cubic SrWF6 (Fm-3m) (starting from the I4/m structure) was studied in PET-MAD-S 1.6 (machine-learned potential), where its structural energy difference relative to the P312 form equals -10.15 meV/atom.